Simulation summary

Crystal & Space group & Method & DOS at E$_F$ [per eV per atom] \\
\hline
VTaSi$_4$ & P2 & r2SCAN & 0.41 \\
Pt$_6$Pd$_5$Fe & Cmmm & r2SCAN & 0.94 \\